According to PET-MAD-S 1.6 (machine-learned potential), InGaAl6N8 in P3m1 has a unit cell volume of 178.4 Å³, a number of formula units Z of 1 and a volume per atom of 11.15 Å³. According to PET-OMat-S (machine-learned potential), B2 Sc1 V1 in P2₁/m has a conventional cell volume (8 atoms) of 87.68 Å³. According to HSE06, Bi1 Cu1 In2 Sn1 in P3m1 has a unit cell volume (5 atoms) of 129.2 Å³ and a volume per atom of 25.84 Å³. According to MACE-MPA-0 (machine-learned potential), Au1 Co2 Sn1 in P4/mmm has a unit cell volume (Z = 1) of 58.87 Å³. At the PET-OMat-S+D3(BJ) (machine-learned potential) level, Ge1 S1 Se1 in P3m1 shows a cell volume (3 atoms) of 63.88 Å³. At the GFN1-xTB (tight binding) level, α-gallium oxide in R-3c shows a unit cell volume (hexagonal axes) of 312.7 Å³ and a number of atoms in the cell of 30. According to HSE06, NdScO₃ (neodymium scandate) in Pnma has a unit cell volume of 258.2 Å³ and a number of atoms in the cell of 20. According to SevenNet-l3i5 (machine-learned potential), Ba1 Cu2 O2 in I4₁/amd has a volume of the conventional unit cell (20 atoms) of 340.5 Å³ and a volume per atom of 17.02 Å³. According to PET-OMAD-S+D3(BJ) (machine-learned potential), Cs2 I6 Pb1 Sn1 in Pmc2₁ has a volume of the conventional unit cell of 794.0 Å³, a number of formula units Z of 2 and a volume per atom of 39.70 Å³. At the vdW-DF-cx level, cubic zirconium nitride shows a cell volume (Z = 4) of 95.14 Å³. According to r2SCAN, Bi1 In2 Pd1 Sn1 in P3m1 has a volume of the unit cell (5 atoms) of 130.6 Å³. At the SCAN+rVV10 level, ZrTe₃ (zirconium tritelluride) in P4/mmm shows a unit cell volume of 112.8 Å³, a number of formula units Z of 1 and a volume per atom of 28.19 Å³. At the r2SCAN level, Dy1 Pd2 Sn1 in Fm-3m shows a unit-cell volume of 307.6 Å³ and a number of atoms in the cell of 16. At the r2SCAN level, Pt1 Se1 Te1 Zn1 in P4/mmm shows a unit cell volume (Z = 1) of 81.38 Å³. At the MACE-MPA-0 (machine-learned potential) level, Cd1 Te4 Zn3 in P6₃mc shows a cell volume V of 504.0 Å³ and a number of formula units Z of 2. According to HSE06+D3, GeAsTe3 in P21/m has a cell volume of 264.8 Å³ and a number of atoms in the cell of 10. At the HSE06 level, Co1 Pt7 in Fm-3m shows a volume of the unit cell (Z = 4) of 478.1 Å³. At the MACE-MPA-0 (machine-learned potential) level, Co1 Cu7 in Fmmm shows a unit-cell volume (32 atoms) of 381.3 Å³. According to r2SCAN, B4 Mn3 W1 in Pmm2 has a volume of the unit cell of 71.92 Å³ and a number of atoms in the cell of 8. According to GFN1-xTB (tight binding), C1 N4 Ti5 in R-3m has a volume of the conventional unit cell (hexagonal axes, 30 atoms) of 279.5 Å³. At the r2SCAN+rVV10 level, O6 Pb1 Sn1 Zn2 in R-3 shows a volume of the unit cell (hexagonal axes, Z = 6) of 702.6 Å³. According to rMS-RPBEl, Ba1 Mg1 Sr2 Te4 in P2/m has a unit cell volume (8 atoms) of 302.1 Å³. At the PBE+D3 level, Ge1 Si1 in R-3m shows a cell volume (hexagonal axes) of 262.6 Å³, a number of formula units Z of 6 and a volume per atom of 21.88 Å³. At the r2SCAN level, Al6 Mg5 O14 in C2/m shows a unit cell volume (50 atoms) of 470.0 Å³ and a volume per atom of 9.400 Å³.